Simulation summary

DFT (r2SCAN) gives Hf2FeCo (P4/mmm) a site moments (Hf) of -0.27 μB, a site moments (Fe) of 1.18 μB and a site moments (Co) of 1.28 μB.
DFT (r2SCAN) predicts that InZnPtNi (F-43m, cubic) has a plasma frequency of 7.09 eV, a rms Fermi velocity of 7.91 ×10⁵ m/s and a resistivity times mean free path of 7.92 ×10⁻¹⁶ Ω m².
DFT (r2SCAN) predicts that AlVB4 (Immm, orthorhombic) has a reflectance (450 nm) of 40 %, a reflectance (550 nm) of 40 %, a reflectance (633 nm) of 47 % and a reflectance (650 nm) of 49 %.
DFT (r2SCAN) predicts that AuHgO2 (P-1, triclinic) has a formation energy of -0.25 eV per atom.
r²SCAN shifted to the HSE06 gap gives KZn(BH4)3 (R3) an onset of direct absorption at 1 per μm of 7.59 eV, a computed onset above band gap of 0.14 eV, an onset of direct absorption at 10 per μm of 7.77 eV, a direct absorption at 589 nm of 0.00 per μm and an efficiency of an ideal solar cell 0.5 μm thick by direct absorption of 0.0 %.
DFT (r2SCAN) gives Y4Pd15Bi (P4/mmm) an interband ε2 (0.5 eV) of 40, an interband ε2 (0.75 eV) of 31, an interband ε2 (1 eV) of 21, an interband ε2 (1.25 eV) of 16, an interband ε2 (1.5 eV) of 16 and an interband ε2 (2 eV) of 19.
optB88-vdW predicts that the (10-10) surface of BaIrO3 (P63mc) (9.9 Å film) has a work function of 2.64 eV.
DFT (r2SCAN) predicts that Cu2HfTeSeS (C2/m) (at 300 K) has a lattice thermal conductivity (a) of 2.2 W/(m K), a lattice thermal conductivity (b) of 4.5 W/(m K) and a lattice thermal conductivity (c) of 1.3 W/(m K).
DFT (r2SCAN) predicts that Ni2CeSi2 (I4/mmm, tetragonal) has an interband ε2 (0.5 eV) of 56, an interband ε2 (0.75 eV) of 39, an interband ε2 (1 eV) of 36, an interband ε2 (1.25 eV) of 32, an interband ε2 (1.5 eV) of 27 and an interband ε2 (2 eV) of 12.
r²SCAN with HSE06 band edges predicts that Al at the Zn position (Al(Zn)) in ordered Cd0.25Zn0.75Se (P-43m, cubic) (in the growth that favours it most) has a formation energy with Fermi level in mid gap of -0.36 eV.
DFT (r2SCAN) gives Ca2UH8 (Immm) a sizes of spin moments (with spin-orbit coupling, U) of 1.51 μB.
hybrid DFT (HSE06) gives ZrBiAgS4(110) surface (Imma, orthorhombic) (top layer half a layer of Ag, then S, from the bulk band edges) a surface ionization energy of 5.67 eV.
hybrid DFT (HSE06) gives a Ta–Al defect pair (Ta(Hf)–Al(Hf)) in o-hafnium oxide (Pca21, orthorhombic) (remark: some electrons of Al_Hf–Ta_Hf(-8) may be the host's own; Al_Hf–Ta_Hf(-8) may not be converged) a net spin moment (charge -8) of 0 μB.
DFT (r2SCAN) gives ordered CaIn0.5Al0.5 (P4/mmm, tetragonal) a field gradient's asymmetry (Al) of 0.00, a quadrupole coupling size (Al) of 0.172 MHz and a highest NQR line (Al) of 0.052 MHz.
DFT (r2SCAN) predicts that a N–F defect pair (N(O)–F(O)) in rhombohedral lanthanum aluminate has a lowest energy found relative to the nearest pair (charge 0, 5.37 Å apart) of 0.03 eV.
DFT (r2SCAN) predicts that La at the Hf position (La(Hf)) in Nb3HfO6 (R-3, rhombohedral) (1 in 4) has a lattice constant a of 8.288 Å, a lattice constant c of 14.48 Å, a mean distance from the doped site to its 6 nearest neighbours of 2.341 Å and a change in volume per atom of 2.843 %.